Calculated properties

We ran r2SCAN meta-GGA on uranium trialuminide (UAl3) in Pm-3m and found that its cell volume V is 78.84 Å³ and its number of formula units Z is 1.
When ReB4 in Immm is calculated with MACE-MPA-0 (machine-learned potential), the cell volume V (Z = 2) is 84.38 Å³.